{"compound": "Mo1 P1", "space_group": "P3m1", "system": "point defect Mg_Mo, 1/18 substitution", "method": "r2SCAN", "substitution energy [eV]": 1.59}
{"compound": "Hf2 N4 Ti1 Zr1", "space_group": "P2/m", "method": "r2SCAN", "colour CIELAB (L*)": 92, "colour CIELAB (a*)": -2, "colour CIELAB (b*)": 13, "colour CIELAB (C*)": 13}
{"compound": "Ag5 Bi6 Br36 Cs12 In1", "space_group": "C2/m", "method": "HSEsol", "net moment [μB/atom]": 0.00}
{"compound": "P-6m2 TaN(10-10) on C2/m Ga2O3(100)", "method": "r2SCAN+rVV10", "remark": "this method failed a lab check: work of separation", "work of separation [J/m²]": 2.42}
{"compound": "Cl1 F1 O6 Sc2 Se2", "space_group": "Pm", "method": "PBEsol", "remark": "without LO-TO splitting", "top optical phonon [cm-1]": 855}
{"compound": "Cs2P3Se6", "space_group": "P21/c", "method": "HSE06", "calculated band gap [eV]": 2.20}
{"compound": "Mg7 Zn2", "space_group": "P-3m1", "method": "r2SCAN", "shear modulus [GPa]": 13.2, "Young's modulus [GPa]": 36.1, "Poisson ratio": 0.36, "density [g/cm³]": 2.75, "hydrostatic bulk modulus [GPa]": 44.4, "universal anisotropy index": 3.9}
{"compound": "R-3m Bi(01-12) on I-42d CdSiAs2(110)", "method": "r2SCAN+rVV10", "remark": "this method failed a lab check: work of separation", "work of separation [J/m²]": 0.484}
{"compound": "(100)-oriented Pt8 Ti1 surface", "space_group": "I4/mmm", "system": "top layer 3 Pt, then TiPt2", "method": "r2SCAN", "work function [eV]": 5.26}
{"compound": "Ho1 Rb1 Se2", "space_group": "R-3m", "system": "CB electrons", "method": "HSE06", "highest power factor over relaxation time (300 K) [×10¹⁰ W/(m K² s)]": 12, "highest power factor over relaxation time (600 K) [×10¹⁰ W/(m K² s)]": 34, "highest power factor over relaxation time (900 K) [×10¹⁰ W/(m K² s)]": 60}
{"compound": "Ag1 Na1 Se3 Ti1", "space_group": "P-31m", "method": "HSE06", "calculated least direct gap [eV]": 1.46}
{"compound": "Ba2Au6AlSi", "space_group": "Immm", "method": "r2SCAN", "field gradient Vzz (Ba) [×10²¹ V/m²]": -1.56, "field gradient's asymmetry (Ba)": 0.31, "quadrupole coupling size (Ba) [MHz]": 8.92, "highest NQR line (Ba) [MHz]": 4.53, "field gradient Vzz (Al) [×10²¹ V/m²]": -1.72, "field gradient's asymmetry (Al)": 0.29}
{"compound": "Mn1 O8 Pd1 Sr4", "space_group": "Cmmm", "method": "r2SCAN+U", "field gradient Vzz (Mn) [×10²¹ V/m²]": -4.49, "field gradient's asymmetry (Mn)": 0.00, "quadrupole coupling size (Mn) [MHz]": 35.8, "highest NQR line (Mn) [MHz]": 10.7}
{"compound": "Pd2 Sb1 Te2", "space_group": "C2/m", "method": "r2SCAN", "plasma frequency [eV]": 5.64, "rms Fermi velocity [×10⁵ m/s]": 7.66, "resistivity times mean free path [×10⁻¹⁶ Ω m²]": 12.6, "lowest plasma frequency [eV]": 4.02, "highest plasma frequency [eV]": 6.57, "resistivity times mean free path along best axis [×10⁻¹⁶ Ω m²]": 9.53}
{"compound": "Ca2 La1 Na1 Se4", "space_group": "P2/m", "method": "r2SCAN+rVV10", "mean electron mass [m_e]": 0.50}
{"compound": "Cr5 Ge1", "space_group": "P-3m1", "method": "r2SCAN", "energy of formation [eV/atom]": 0.02}
{"compound": "Mn1 O4 Sr2", "space_group": "P21/c", "method": "r2SCAN+U", "energy above hull [meV/atom]": 163, "density [g/cm³]": 4.71}
{"compound": "Bi1 Ga1 Ni2 Ti2", "space_group": "I-42d", "method": "r2SCAN", "volume [Å³/atom]": 16.7}
{"compound": "2H-BaNiO3", "space_group": "P63/mmc", "method": "PBEsol+U", "calculated smallest direct gap [eV]": 1.680}
{"compound": "Co1 In1 Sc3", "space_group": "P63/mmc", "method": "mBEEF", "density of states within about 0.2 eV of the Fermi level [states/eV per atom]": 0.894}
{"compound": "B8 BaO", "system": "-2% equibiaxial strain in (11-20)", "method": "HSE06", "lowest optical phonon at the zone centre (negative if imaginary) [cm⁻¹]": 81.65}
{"compound": "Rh1 S4 Sn1", "space_group": "C2/m", "method": "r2SCAN+rVV10", "band centre from the Fermi level (filled shells, S 3p) [eV]": -2.69}
{"compound": "amorphous In76Si13Sn6W5 oxide", "method": "r2SCAN+rVV10", "remark": "a learned potential made the glass", "density [g/cm³]": 6.32}
{"compound": "Ba1 Rb2 S7 U2", "space_group": "I4/mmm", "method": "r2SCAN+rVV10", "band centre from the valence band top (filled shells, U 5f) [eV]": -0.94, "electrons per atom (filled shells, S 3p)": 4.6, "band centre from the valence band top (filled shells, S 3p) [eV]": -1.91}
{"compound": "Fr6 O5 Zn2", "space_group": "Cm", "method": "r2SCAN+rVV10", "energy above hull [meV/atom]": 17, "density [g/cm³]": 7.40, "formation energy with spin-orbit coupling [eV/atom]": -1.359}
{"compound": "(0001)-oriented Al1 Ba2 In1 O5 surface", "space_group": "P63/mmc", "system": "top layer Al, then 3 O, from the bulk band edges", "method": "HSE06", "surface ionization energy [eV]": 5.33}
{"compound": "NiNb2O6", "space_group": "Pbcn", "method": "r2SCAN+U", "energy of formation [eV/atom]": -2.65}
{"compound": "orthorhombic La2CoO4", "space_group": "Cmce", "method": "r2SCAN+U", "energy of formation [eV/atom]": -3.03}
{"compound": "S4 Sc2 Sr1", "space_group": "Cmcm", "method": "r2SCAN", "shear modulus [GPa]": 41.7, "Young's modulus [GPa]": 106, "Poisson ratio": 0.27, "density [g/cm³]": 3.34, "hydrostatic bulk modulus [GPa]": 74.8, "universal anisotropy index": 0.23}
{"compound": "Bi1 Mo1 O4", "space_group": "C2/c", "method": "r2SCAN", "bulk modulus [GPa]": 100}
{"compound": "Cu2 Hg1 S3 Se1 Si1", "space_group": "Cm", "method": "r2SCAN", "elastic constant (C11) [GPa]": 135, "elastic constant (C12) [GPa]": 41.3, "elastic constant (C13) [GPa]": 62.7, "elastic constant (C22) [GPa]": 121, "elastic constant (C23) [GPa]": 64.8, "elastic constant (C33) [GPa]": 95.4}
{"compound": "F6 Rb2 Sn1", "space_group": "P-3m1", "method": "r2SCAN shifted to the HSE06 gap", "refractive index at long wavelengths": 1.45, "electronic permittivity": 2.10, "refractive index at 589 nm": 1.46, "birefringence at long wavelengths": 0.013, "birefringence at 589 nm": 0.013, "Abbe number": 97}